Calculated properties

compound	space group	method	result
Zn4B6O12S	#217	r2SCAN	heat capacity per unit mass at 300 K 0.601 J/(g K)
SrYAgTe3	#63	r2SCAN+rVV10	formation energy -1.42 eV atom⁻¹
RaZrSi3O9	#188	r2SCAN	average net Bader charge per Ra atom 1.74 e; average net Bader charge per Zr atom 2.78 e; average net Bader charge per Si atom 3.33 e; average net Bader charge per O atom -1.61 e
Mn2InCr3Se8	R-3m	r2SCAN	phonon contribution to the Helmholtz free energy (T = 50 K) 30 meV per atom; phonon contribution to the Helmholtz free energy (T = 100 K) 26 meV per atom; phonon contribution to the Helmholtz free energy (T = 200 K) 7 meV per atom; phonon contribution to the Helmholtz free energy (T = 298 K) -23 meV per atom; phonon contribution to the Helmholtz free energy (T = 600 K) -158 meV per atom; phonon contribution to the Helmholtz free energy (T = 1000 K) -397 meV per atom